trigonal Ba₁₄Ir₃Au₆ (P3m1) by r²SCAN => density of states at the Fermi level with spin-orbit coupling 0.61 per eV per atom
orthorhombic Rh₄GaSb (Cmcm) by r²SCAN => density of states at the Fermi level with spin-orbit coupling 0.70 per eV per atom
hexagonal MgAu₄Al₂ (P6₃/mmc) by r²SCAN => density of states at the Fermi level with spin-orbit coupling 0.20 per eV per atom
orthorhombic SrAgSn (Imm2) by r²SCAN => density of states at the Fermi level with spin-orbit coupling 0.33 per eV per atom
monoclinic Th₄Ge₃N₂ (C2/m) by r²SCAN => density of states at the Fermi level with spin-orbit coupling 0.10 per eV per atom
orthorhombic Zr₂AlSn₃ (Amm2) by r²SCAN => density of states at the Fermi level with spin-orbit coupling 0.29 per eV per atom
TlRuOsO6 (Ima2) by r²SCAN => density of states at the Fermi level with spin-orbit coupling 0.25 per eV per atom
rhombohedral LaYTe₂ (R3̄m) by r2SCAN+rVV10 => density of states at the Fermi level with spin-orbit coupling 0.60 per eV per atom
tetragonal Hf₄Ir₃Zn (I4/mmm) by r²SCAN => density of states at the Fermi level with spin-orbit coupling 0.43 per eV per atom, binding energy per atom relative to free atoms (SOC included) 6.41 eV per atom
Hf2Be17 (R-3m) by r²SCAN => density of states at the Fermi level with spin-orbit coupling 0.16 per eV per atom, binding energy per atom relative to free atoms (SOC included) 4.28 eV per atom
rhombohedral Pd₂AlSn₄ (R3̄m) by r²SCAN => density of states at the Fermi level with spin-orbit coupling 0.36 per eV per atom
Ti2SnS4 (C2/m) by r²SCAN => density of states at the Fermi level with spin-orbit coupling 0.45 per eV per atom
rhombohedral PtAu₂ (R3̄m) by r²SCAN => density of states at the Fermi level with spin-orbit coupling 0.42 per eV per atom
orthorhombic Pd₂AgBi₂ (Immm) by r²SCAN => density of states at the Fermi level with spin-orbit coupling 0.40 per eV per atom
monoclinic Pd₃Pt₂Au₄ (C2/m) by r²SCAN => density of states at the Fermi level with spin-orbit coupling 0.70 per eV per atom
monoclinic Ca₂RuOsO₆ (P2₁/m) by r²SCAN => density of states at the Fermi level with spin-orbit coupling 0.16 per eV per atom, binding energy per atom relative to free atoms (SOC included) 5.55 eV per atom